r2SCAN+U+rVV10 predicts that Cl4CrIn (C2/c) has an effective density of valence states at 300 K of 8.9e+19 per cm³, a distance to the next valence band of its spin of 0.57 eV and a distance to the valence top of the other spin of 0.10 eV.
r2SCAN+U gives NiO6RuSr (C2) an effective density of valence states at 300 K of 2.5e+20 per cm³, a distance to the next valence band of its spin of 0.23 eV and a distance to the valence top of the other spin of 0.69 eV.
r2SCAN+U+rVV10 gives Br5MnNp (C2/c) an effective density of valence states at 300 K of 1.1e+20 per cm³, a distance to the next valence band of its spin of 0.10 eV and a distance to the valence top of the other spin of 1.95 eV.
r2SCAN+rVV10 gives InTa4Te6Se2 (Imm2) an effective density of valence states at 300 K of 2.4e+20 per cm³, a distance to the next valence band of its spin of 0.31 eV and a distance to the valence top of the other spin of 0.26 eV.